Calculated properties

Crystal & Symmetry & Theory & Result \\
\hline
PtCu & Pm$\bar{3}$m & rSCAN & volume of the unit cell 26.89 Å³; number of formula units Z 1 \\
Ni (nickel) & Fm$\bar{3}$m & DFT-PBE & volume of the unit cell 44.18 Å³; number of atoms in the cell 4; volume per atom 11.04 Å³ \\
Cs$_3$WSbTe$_3$ & Pnma & r2SCAN+rVV10 & volume of the unit cell 1436 Å³; number of atoms in the cell 32 \\
Ti$_4$C$_3$Sb & C2/m & DFT-r2SCAN & volume of the unit cell (Z = 2) 201.9 Å³ \\
Pb2Mn2PAs & Pmm2 & DFT-PBEsol & volume of the unit cell (6 atoms) 120.9 Å³; volume per atom 20.15 Å³ \\
marcasite-type ruthenium diarsenide & - & PET-OMAD-S+D3(BJ) (machine-learned potential) & volume of the unit cell 96.52 Å³; number of formula units Z 2; volume per atom 16.09 Å³ \\
PtAu & R$\bar{3}$m & DFT-PBEsol & volume of the unit cell (hexagonal axes) 96.58 Å³; number of formula units Z 3; volume per atom 16.10 Å³ \\
LaCoNiB2 & I-4m2 & DFT-PBEsol & volume of the unit cell 128.2 Å³; number of formula units Z 2 \\